First-principles data

Crystal & Space group & Case & Theory & Result \\
\hline
AgGaSnO$_2$ & P2/m, no. 10 & - & r²SCAN+rVV10 & net moment 0.0 μB/atom \\
NaPO$_3$NH$_3$ & P6$_3$, no. 173 & H-site vacancy (VH), chemical potentials set by the host's decomposition products & r²SCAN with HSE06 band edges & formation energy with Fermi level at valence band top (charge +1) 1.15 eV; formation energy with Fermi level at valence band top (charge 0) 2.43 eV; formation energy with Fermi level at valence band top (charge -1) 4.75 eV \\